With PBEsol+DMFT, we obtain for NiCo3Al2 (space group P4/mmm) a coefficient of the T-linear term in the electronic heat capacity of 44.286 mJ/(mol K²).

Calculations on Pd2Cu3Au (space group Cmmm) with r²SCAN yield a formation energy relative to the convex hull of 6 meV atom⁻¹, a crystal binding energy relative to isolated atoms of 4.02 eV atom⁻¹, a DOS at the Fermi level of 0.24 per eV per atom, an unrenormalised electronic heat capacity coefficient of 3.42 mJ/(mol K²), a mass per unit volume of 12.18 g/cm^3 and a formation energy E_f calculated with spin–orbit coupling (SOC) of -0.139 eV atom⁻¹.

Calculations on Ni2AuGa (space group P4/mmm) with PBEsol+DMFT yield a coefficient of the T-linear term in the electronic heat capacity of 3.640 mJ/(mol K²).

Calculations on Ta3CrAl2C (space group Fd-3m) with r²SCAN yield a formation energy relative to the convex hull of 0.0 meV atom⁻¹, a crystal binding energy relative to isolated atoms of 6.53 eV atom⁻¹, a DOS at the Fermi level of 0.29 per eV per atom, an unrenormalised electronic heat capacity coefficient of 4.83 mJ/(mol K²), a mass per unit volume of 11.01 g/cm^3 and a formation energy E_f calculated with spin–orbit coupling (SOC) of -0.511 eV atom⁻¹.

Calculations on MgFeP (space group P4/nmm) with r²SCAN yield a formation energy relative to the convex hull of 47 meV atom⁻¹, a crystal binding energy relative to isolated atoms of 3.78 eV atom⁻¹, a DOS at the Fermi level of 0.03 per eV per atom, an unrenormalised electronic heat capacity coefficient of 0.24 mJ/(mol K²) and a mass per unit volume of 4.16 g/cm^3.

Calculations on amorphous iron-nickel-zirconium (69 at.% Fe, 21 at.% Ni and 10 at.% Zr) with r²SCAN (remark: a learned potential made the glass) yield a phonon contribution to the entropy at room temperature of 3.72 k_B per atom and a zero-point vibrational energy (ZPVE) of 34.8 meV atom⁻¹.

With r²SCAN, we obtain for MnPt6In (space group P4/mmm) a formation energy relative to the convex hull of 5 meV atom⁻¹, a crystal binding energy relative to isolated atoms of 5.43 eV atom⁻¹, a DOS at the Fermi level of 0.79 per eV per atom, an unrenormalised electronic heat capacity coefficient of 14.88 mJ/(mol K²), a mass per unit volume of 17.87 g/cm^3 and a formation energy E_f calculated with spin–orbit coupling (SOC) of -0.440 eV atom⁻¹.

Calculations on LaNiSb (space group P63/mmc) (+2.4% biaxial strain in the (10-10) plane) with PBEsol+DMFT yield a coefficient of the T-linear term in the electronic heat capacity of 4.089 mJ/(mol K²).